Calculated properties

We ran AM05 on PtRhNiAl3 in P4mm and found that its density of states N(E) averaged over approximately EF ± 0.4 eV is 0.401 states/eV per atom.

When Y21Se12Cl2 in P1 (close pair) is calculated with HISS, the density of states N(E) averaged over approximately EF ± 0.4 eV is 0.553 states/eV per atom.

When a neutral native La interstitial (La_i) in PtLa4 in I4/m, #87 (25-atom supercell) is calculated with MVS, the density of states N(E) averaged over approximately EF ± 0.4 eV is 1.138 states/eV per atom.

When WMoZr2Si2 in C2/m, #12 is calculated with AM05, the density of states N(E) averaged over approximately EF ± 0.4 eV is 0.520 states/eV per atom.